Simulation summary

Ca$_3$B$_2$N$_4$ (Pnnm) by r2SCAN with HSE06 band edges (remark: only lower bounds) → n-type doping limit (E$_{CBM}$ − E$_F$) -0.28 eV
chalcopyrite silver indium telluride, $\mathrm{Sb_{Ag}}$ center, 1 of 8 replaced by r2SCAN meta-GGA → substitution energy 2.8 eV
MgAl$_2$HfO$_6$ (R3) by HSE06 hybrid DFT → ΔH$_f$ -3.2 eV per atom
SrNi$_2$As$_2$ (I4/mmm) by r2SCAN meta-GGA → bare plasma frequency ω$_{pl}$ 4.46 eV, RMS Fermi velocity 4.64 ×10⁵ m/s, product of resistivity and mean free path 12.0 ×10⁻¹⁶ Ω m², minimum plasma frequency 3.15 eV, largest principal plasma frequency 4.98 eV, product of bulk resistivity and mean free path (ρ$_{0λ}$) along the optimal axis 9.81 ×10⁻¹⁶ Ω m²
defect chalcopyrite CdAl$_2$Te$_4$, $\mathrm{Te_{Cd}}$ center by r2SCAN+rVV10 with HSE06 band edges (remark: further charges may be stable) → E$_{ZPL}$ (hole capture, initial charge -2) 1.57 eV, d$_{FC}$ (hole capture, initial charge state -2) 0.42 eV, emission peak energy for radiative hole capture in charge state -2 1.15 eV, emission FWHM at 300 K for hole capture in charge state -2 0.35 eV
MgAu4Al3 (I4/mmm) by r2SCAN meta-GGA → real part of the relative permittivity at 633 nm -28, optical dielectric constant (imaginary part, 633 nm) 22
BaMn gate electrode on a-Al$_2$O$_3$ by r2SCAN meta-GGA (remark: a learned potential made the glass) → separated-electrode WF 2.29 eV, work of separation with slabs frozen at the interface geometry 2.00 J m-2
KMnScF$_6$ (P$\bar{3}$1c) by r2SCAN+U → EFG V$_{zz}$ (K) -0.43 ×10²¹ V/m², EFG asymmetry parameter η at the K site 0.00, modulus of the potassium nuclear quadrupole coupling e²Qq/h 0.628 MHz, position of the highest-frequency peak in the potassium NQR spectrum 0.314 MHz, EFG V$_{zz}$ (Mn) 1.95 ×10²¹ V/m², EFG asymmetry parameter η at the Mn site 0.00
K$_2$Sn(SO$_4$)$_2$ (R$\bar{3}$m) by r2SCAN meta-GGA → theoretical min. direct gap 4.61 eV, theoretical energy gap including spin-orbit interaction 4.34 eV
AgCdAlTe$_3$ (Cm), $\mathrm{Si_{Al}}$ center by r2SCAN+rVV10 with HSE06 band edges → emission FWHM at 300 K for hole capture in charge state 0 0.33 eV
CsCe$_2$S$_6$ (Amm2) by r2SCAN+rVV10 → ρ 4.00 g cm⁻³
Zr$_6$CuBi$_2$ (P$\bar{6}$2m) by r2SCAN meta-GGA → Zr 4d projected DOS at the Fermi level (states/eV per Zr atom) 0.98, Cu 3d projected DOS at the Fermi level (states/eV per Cu atom) 0.29, Bi 6s projected DOS at the Fermi level (states/eV per Bi atom) 0.010, Bi 6p projected DOS at the Fermi level (states/eV per Bi atom) 0.074
CrRhAl2 (Fm-3m) by r2SCAN meta-GGA → shortest Cr–Al distance 2.61 Å, shortest Rh–Al distance 2.61 Å
YbSeO$_4$ (Cmcm) by r2SCAN meta-GGA → Yb 5d projected DOS at the Fermi level (states/eV per Yb atom) 0.004, Yb 4f projected DOS at the Fermi level (states/eV per Yb atom) 2.98, Se 4p projected DOS at the Fermi level (states/eV per Se atom) 0.002, O 2p projected DOS at the Fermi level (states/eV per O atom) 0.005
BiAlO3 (P4mm) by r2SCAN meta-GGA → average Bader charge of Bi 1.96 e, average Bader charge of Al 2.58 e, average Bader charge of O -1.51 e
neodymium niobate (22$\bar{1}$) [C2/c]/germanium (111) [Fd$\bar{3}$m] heterointerface by r2SCAN+rVV10 with HSE06 band edges (remark: 4f levels left out) → valence band discontinuity ΔE$_v$ (positive if higher in NdNbO$_4$) -3.50 eV, conduction band discontinuity ΔE$_c$ (positive if higher in NdNbO$_4$) 1.01 eV
CdSnSe$_2$ (P4/mmm) by GGA-PBEsol → density of states within about 0.2 eV of the Fermi energy 0.190 states/eV per atom, Fermi velocity averaged over the Fermi surface 7.547 10⁵ m/s
C$_{16}$H$_{11}$N$_3$ (P$\bar{1}$) by r2SCAN+rVV10 → energy above the convex hull 249 meV/atom, cohesive energy 5.37 eV per atom, ρ 1.37 g cm⁻³
Ba$_2$HfSe$_4$ (I4/mmm) by HSE06 hybrid DFT → theoretical VBM–CBM gap 1.2 eV
C$_6$H$_{21}$BN$_3$P (Cc) by r2SCAN+rVV10 → average Bader charge of C 0.33 e, average Bader charge of H -0.06 e, average Bader charge of B 1.72 e, average Bader charge of P 2.22 e, average Bader charge of N -1.55 e
BaIn$_2$O$_2$ (I4$_1$/amd), lattice parameters set to BaAu$_2$O$_2$ values by MACE-MPA-0 (machine-learned potential) → lowest zone-centre optic mode frequency (negative when imaginary) -193.7 cm⁻¹
Sr2ScSbO6 (P21/c) by HSE06 hybrid DFT → theoretical VBM–CBM gap 5.7 eV
HfS$_2$ (hafnium disulfide) (P6$_3$/mmc) by r2SCAN+SOC (remark: The undoped crystal's own electrons and holes change the coefficient by 10 μV/K or more up to 10¹⁸ per cm³ at 900 K, and the second set's often at heavier doping and lower temperature too. Those values hang on the gap, and on giving electrons and holes the same relaxation time. r2SCAN usually makes a gap too narrow. HSE06 gives these bands a gap of 1.82 eV) → intrinsic S at 900 K -127 μV/K
Ce6Mg23Ge (Fm-3m) by r2SCAN meta-GGA → C$_{11}$ 57.6 GPa, C$_{12}$ 29.7 GPa, C$_{44}$ 30.4 GPa
NbMo$_3$Se$_3$Te$_5$ (P3m1) by PET-OMat-S (machine-learned potential) (remark: doubtful: it includes the strain energy of another functional's geometry) → ΔH$_f$ -0.4 eV per atom
BaCuSn$_4$ (Cmcm) by r2SCAN meta-GGA → imaginary part of the dielectric constant due to interband transitions at 3 eV 11, imaginary part of the dielectric constant due to interband transitions at 5 eV 5.2
ScAl4N5 (I-4m2) by GGA-PBEsol → second-order elastic constant C$_{33}$ 260.9 GPa, second-order elastic constant C$_{44}$ 91.46 GPa, VRH Poisson's ratio 0.310, polycrystalline longitudinal elastic wave velocity v$_l$ 9.441 km s⁻¹, v$_t$ (polycrystal) 4.952 km s⁻¹, θ$_D$ from elastic constants 737.5 K
ZnNiFe$_4$O$_8$ (R3m) by r2SCAN+U → bulk elastic modulus 191 GPa
Fe2WAl (P4/mmm) by r2SCAN meta-GGA → ΔH$_f$ 0.0 eV per atom
TaRhAuZn (P4mm) by r2SCAN meta-GGA → bare Drude plasma energy 5.31 eV, lowest of the three principal unscreened plasma energies 4.61 eV, energy of the lowest-lying plasmon 13.35 eV, plasmonic FOM (−Re ε/Im ε) at 633 nm 0.33, solar energy absorption of an opaque layer 37 %, luminous transmittance T$_{lum}$ for a 10 nm thin film 25 %
Zn$_2$SnO$_4$ (zinc orthostannate) (Cmmm) by r2SCAN meta-GGA → C$_{11}$ 234 GPa, C$_{12}$ 108 GPa, C$_{13}$ 67.9 GPa, C$_{22}$ 298 GPa, C$_{23}$ 178 GPa, C$_{33}$ 336 GPa
Ga2AlBSb4 (P3m1), +1% biaxial strain in the (0001) plane by r2SCAN meta-GGA → lowest zone-centre optic mode frequency (negative when imaginary) 40.50 cm⁻¹